Simulation summary

r2SCAN + spin-orbit coupling predicts that YAlO3 in Pnma has a depth of the split-off band below the valence-band maximum of 0.065 eV, a valence-band spin splitting of 0.00 meV, a valence-band spin-splitting strength α_v of 0.00 eV Å, a spin splitting Δ_CB of 0.00 meV and a linear spin-splitting coefficient of the conduction band of 0.00 eV Å.
r2SCAN + spin-orbit coupling gives cubic SrSnO3 in #221 a depth of the split-off band below the valence-band maximum of 0.018 eV, a valence-band spin splitting of 0.00 meV, a valence-band spin-splitting strength α_v of 0.00 eV Å, a spin splitting Δ_CB of 0.00 meV and a linear spin-splitting coefficient of the conduction band of 0.00 eV Å.